DFT results

r²SCAN gives a LiErGe(10-10) slab [P-62m] (Er termination above Ge) a work function Φ of 2.9 eV.
r²SCAN predicts that MgZr6In [Pm-3] has a Drude plasma energy ħΩ_p of 2.68 eV, a Fermi-surface rms average of vF of 3.96 ×10⁵ m/s and a ρ·λ of 29.2 ×10⁻¹⁶ Ω m².
r²SCAN gives VCr2PtN [P4/mmm] a number of 2p electrons per nitrogen atom in filled states of 4.2 and a mean energy of the filled nitrogen 2p states measured from the Fermi level of -6.18 eV.
r2SCAN + spin-orbit coupling gives electrons in monoclinic HfO2 [P21/c] a thermoelectric power (TEP) at 600 K with doping of 1e+18 per cubic centimetre of -679 μV/K, a thermoelectric power (TEP) at 600 K with doping of 1e+19 per cubic centimetre of -481 μV/K, a thermoelectric power (TEP) at 600 K with doping of 1e+20 per cubic centimetre of -287 μV/K and a thermoelectric power (TEP) at 600 K with doping of 1e+21 per cubic centimetre of -122 μV/K.